Calculations on CuGaNiPt (space group Pmmm, no. 47) with PBEsol + SOC yield a TCR at 300 K of 0.35 % per K, a specific electrical resistance at 77 K of 2.3 uOhm cm, a 300 K resistivity of a 8 nm line along the most conductive of the three axes of 26 uOhm cm, a current-weighted electron mean free path at 300 K of 14 nm, a Drude scattering time τ at 300 K of 27 fs and an electronic thermal conductivity from the Wiedemann–Franz law at 300 K of 56 W/m-K.

Calculations on PPtY (space group P-6m2, no. 187) with DFT (r2SCAN) yield a TCR at 300 K of 0.36 % per K, a specific electrical resistance at 77 K of 4.6 uOhm cm, a 300 K resistivity of a 8 nm line along the most conductive of the three axes of 34 uOhm cm, a current-weighted electron mean free path at 300 K of 7.1 nm, a Drude scattering time τ at 300 K of 9.8 fs and an electronic thermal conductivity from the Wiedemann–Franz law at 300 K of 26 W/m-K.

Calculations on α-CW with DFT (r2SCAN) yield a TCR at 300 K of 0.53 % per K, a specific electrical resistance at 77 K of 0.82 uOhm cm, a 300 K resistivity of a 8 nm line along the most conductive of the three axes of 40 uOhm cm, a current-weighted electron mean free path at 300 K of 25 nm, a Drude scattering time τ at 300 K of 39 fs and an electronic thermal conductivity from the Wiedemann–Franz law at 300 K of 57 W/m-K.

With DFT (r2SCAN), we obtain for TbRuSi (space group Pnma) a TCR at 300 K of 0.37 % per K, a specific electrical resistance at 77 K of 12 uOhm cm, a 300 K resistivity of a 8 nm line along the most conductive of the three axes of 68 uOhm cm, a current-weighted electron mean free path at 300 K of 2.7 nm, a Drude scattering time τ at 300 K of 7.7 fs and an electronic thermal conductivity from the Wiedemann–Franz law at 300 K of 9.7 W/m-K.